DFT results

| formula | space group | theory | cell volume V (hexagonal axes, Z = 3) [Å³] |
|---|---|---|---|
| Au2SiBi | R-3m | r2SCAN | 253.2 |